Computed values

Calculations on Ag3Au12Cr (P4/mmm, tetragonal) with r²SCAN yield a calculated Eg (with SOC) of 0.00 eV.
With r²SCAN, we obtain for ordered In0.5Al0.5As0.5Sb0.5 (P2_1/m, monoclinic) (at the lattice parameters of InAlPSb) a D(E) averaged from about 0.2 eV below to about 0.2 eV above EF of 0.303 states/eV per atom.
With HSE06, we obtain for C2Nd16O23 (P1, triclinic) (remark: 4f levels left out) a calculated minimum vertical gap between the valence and conduction bands of 4.52 eV.
With r²SCAN+rVV10, we obtain for Ba4Br2Te3 (C2/m, monoclinic) a mh* along b of 0.69 m0 and a hole effective mass along a of 1.4 m0.
With r²SCAN, we obtain for Sc6SiZn23 (Fm-3m, cubic) a N_3d(EF) of Sc in states/(eV·Sc atom) of 0.75, a N_3d(EF) of Zn in states/(eV·Zn atom) of 0.007 and a N_3p(EF) of Si in states/(eV·Si atom) of 0.10.
With LDA (VWN), we obtain for CoFe2Ni2 (R-3m, rhombohedral) a total magnetic moment per atom of 1.53 Bohr magnetons per atom.
Calculations on the (111) surface of Nb4FeP (I422) with r²SCAN yield an E_surf of 2.52 J m⁻².
Calculations on ordered ScSn0.5Si0.5Se3 (C2/c, monoclinic) with r²SCAN+rVV10 yield a total magnetic moment per atom of 0.00 Bohr magnetons per atom.
Calculations on the (001) facet of InP3Sr3 (Pnma, orthorhombic) (Sr termination above Sr and P) with r²SCAN+rVV10 yield an E_surf of 0.69 J m⁻².
Calculations on tetragonal pentatungsten trisilicide with r²SCAN yield a Δa/a0 in percent at a ΔV/V0 of 1% of 0.30 and a percent c-axis strain at 1% volumetric strain of 0.40.
With HSE06+D3(BJ), we obtain for C3H7NO2Te (P2_12_12_1, orthorhombic) (remark: doubtful: it includes the strain energy of another functional's geometry) a formation energy from the elements of -0.39 eV per atom.
Calculations on a vacant La site (Va_La) in tetragonal lanthanum oxide fluoride with r²SCAN with HSE06 band edges yield a zero-phonon line energy E_ZPL for capture of an electron by the defect with charge -2 of 4.42 eV, a Franck–Condon shift for electron capture at charge -2 of 1.39 eV, an average phonon energy for electron capture in charge state -2 of 41 meV, a Huang–Rhys factor (lower bound) for electron capture in the -2 charge state of 34.1, a configuration-coordinate crossing-point barrier for electron capture by the -2 charge state of 1.66 eV and a photoluminescence peak energy for radiative recombination of a conduction-band electron with the defect in charge state -2 of 3.03 eV.
Calculations on CsMnIn2Br5 (I4/mcm) with r²SCAN+U+rVV10 yield a NN Mn–Br separation of 2.51 Å, a NN In–Br separation of 3.24 Å and a NN Cs–Br separation of 3.66 Å.
Calculations on PRbS2Se (Immm, orthorhombic) (at T = 300 K) with r²SCAN+rVV10 yield a median vg of heat-carrying phonons along the κ_max direction of 1.9 km/s and a median lifetime of phonons carrying heat along the best-conducting direction of 2.6 ps.
With r²SCAN+rVV10 with HSE06 band edges, we obtain for a HfSe2/GaSe van der Waals heterostructure (remark: this method failed a lab check: barrier for holes) a valence band step from HfSe2 to GaSe of -0.479 eV.
Calculations on H6K2NaRh (P-3m1, trigonal) with r²SCAN yield a H quadrupolar coupling constant CQ (absolute value) of 0.067 MHz and a maximum hydrogen nuclear quadrupole resonance (NQR) frequency of 0.053 MHz.
With r²SCAN+rVV10, we obtain for (HfO2)0.53(ZrO2)0.34(TiO2)0.13 glass (remark: a learned potential made the glass) a density of 7.39 g cm⁻³.
Calculations on ordered Mg0.25Hg0.25Cd0.5Se (I-42m, tetragonal) with r²SCAN+rVV10 and r²SCAN yield a C11 of 63.1 GPa, a C12 of 47.4 GPa, a C13 of 47.7 GPa, a C33 of 64.3 GPa, a C44 of 21.7 GPa and a C66 of 21.7 GPa.
With r²SCAN with HSE06 band edges, we obtain for a Ni dopant on a Mg site (Ni_Mg) in magnesium orthovanadate (Mg3V2O8) (R-3m, rhombohedral) an unpaired electron number in the q = +2 state of 0.00, an unpaired electron number in the q = +1 state of 1, an unpaired electron number in the q = 0 state of 2 and an unpaired electron number in the q = -1 state of 1.
With r²SCAN+rVV10 shifted to the HSE06 gap, we obtain for ordered Rb2Sn0.5Si0.5S3 (Cm, monoclinic) a direct absorption edge (α = 1 μm⁻¹) of 3.73 eV, a calculated absorption onset relative to the band gap of 0.27 eV, a direct absorption edge (α = 10 μm⁻¹) of 4.45 eV, a coefficient of direct absorption for 589 nm light of 0.00 per μm and an ideal solar cell efficiency η (thickness L = 0.5 μm, direct absorption) of 0.5 %.
Calculations on GaPd4Y5 (P4/mmm, tetragonal) with r²SCAN yield a rigidity modulus of 34.5 GPa, a modulus of elasticity in tension of 91.8 GPa, a Poisson ratio (ν) of 0.33, a density of 7.19 g cm⁻³, a bulk modulus of 90.5 GPa and a universal anisotropic index of 0.02.
With r²SCAN+rVV10, we obtain for (Ta2O5)0.279(Ga2O3)0.191(TiO2)0.324(SiO2)0.206 glass (remark: a learned potential made the glass) a constant-volume specific heat (harmonic approximation, 500 K) of 0.489 J g⁻¹ K⁻¹ and a constant-volume specific heat (harmonic approximation, 600 K) of 0.510 J g⁻¹ K⁻¹.
With r²SCAN, we obtain for AuBa2Ge3Mg4 (P-4m2, tetragonal) a mean atomic volume of 24.9 Å³ per atom.
Calculations on K3CmBr6 (P2_1/c, monoclinic) with r²SCAN+rVV10 yield a Bader volume averaged over K sites of 22.1 Å3, a mean atomic basin volume of curium from Bader analysis of 20.0 Å3 and a Bader volume averaged over Br sites of 44.1 Å3.
Calculations on S-phase Al2CuMg with r²SCAN yield a NN Cu–Al separation of 2.49 Å and a NN Mg–Cu separation of 2.63 Å.
With r²SCAN, we obtain for the (001) facet of Cu2GdSi2 (I4/mmm, tetragonal) (Si termination above 2 Cu) a work function Φ of 4.81 eV.
Calculations on K2MoS4 (Pnma) with r²SCAN+rVV10 yield a mean on-site interatomic force constant (IFC) for K of 25 N/m, a mean on-site interatomic force constant (IFC) for Mo of 517 N/m and a mean on-site interatomic force constant (IFC) for S of 139 N/m.
With r²SCAN, we obtain for Li2Se4SmTm (P2/m, monoclinic) (remark: 4f levels left out) an energy above the hull (EAH) of 5 meV/atom and a density of 5.78 g cm⁻³.
With r²SCAN+rVV10, we obtain for PbSe(100) (Fm-3m)/BaCeO3(010) (Pnma) a work of separation W_sep of 0.848 J m⁻², a closest atomic contact across the interface of 2.39 Å and an interface dipole Δ of 1.80 eV.
Calculations on Se on As's site in cubic BAs (F-43m) (in the growth that favours it most) with r²SCAN with HSE06 band edges (remark: further charges may be stable) yield a formation energy E_f of the defect with charge +1 for a Fermi level at the top of the valence band of 0.71 eV.
Calculations on NaLa2TaO6 (P21/c) with r²SCAN yield a cohesive energy including spin-orbit coupling of 6.68 eV per atom.
With r²SCAN, we obtain for AlBiGaP (P-4m2, tetragonal) a Hill shear modulus of 35.82 GPa, a VRH-averaged elastic modulus E of 89.85 GPa, an elastic stiffness coefficient c11 of 115.9 GPa, an elastic stiffness coefficient c12 of 24.26 GPa, an elastic stiffness coefficient c13 of 42.71 GPa and an elastic stiffness coefficient c33 of 96.69 GPa.